{"compound": "cubic Sr3InO", "space_group": "Pm-3m, #221", "method": "r2SCAN+rVV10", "B0 [GPa]": 44}
{"compound": "Fm-3m ZrN(100)/Fm-3m CaO(100) stack", "method": "r2SCAN+rVV10", "minimum atom–atom distance between film and substrate [angstrom]": 2.33, "interfacial dipole shift [eV]": 1.79}